Calculated properties

* CuGa2Se3S in P1: r²SCAN magnitude of CQ(S) 15.9 MHz, highest pure quadrupole resonance frequency of sulfur 8.46 MHz
* Rb₂Cu₃CrF₁₂ in C2/m: r2SCAN+U magnitude of CQ(Cr) 38.9 MHz, highest pure quadrupole resonance frequency of chromium 19.4 MHz
* La₂Mg₃Co₂ in C2/m: r²SCAN magnitude of CQ(Co) 26.7 MHz, highest pure quadrupole resonance frequency of cobalt 5.51 MHz
* Bi₂TiO₅ in Cmc2₁: r²SCAN magnitude of CQ(Ti) 22.3 MHz, highest pure quadrupole resonance frequency of titanium 4.60 MHz
* Y₆Sb₃AsS₂ in C2/m: r2SCAN+rVV10 magnitude of CQ(S) 2.36 MHz, highest pure quadrupole resonance frequency of sulfur 1.18 MHz
* C₁₂H₁₁IN₂S in Cc: r2SCAN+rVV10 magnitude of CQ(I) 77.2 MHz, highest pure quadrupole resonance frequency of iodine 21.1 MHz
* SbAsSe₃ in P2₁/m: r2SCAN+rVV10 magnitude of CQ(As) 64.0 MHz, highest pure quadrupole resonance frequency of arsenic 32.6 MHz
* CsK₂TeF in P4/mmm: r2SCAN+rVV10 magnitude of CQ(K) 2.49 MHz, highest pure quadrupole resonance frequency of potassium 1.24 MHz, electric field gradient Vzz at Te 11.5 ×10²¹ V/m², Te-site field-gradient asymmetry parameter 0.00, electric field gradient Vzz at F -2.52 ×10²¹ V/m², F-site field-gradient asymmetry parameter 0.00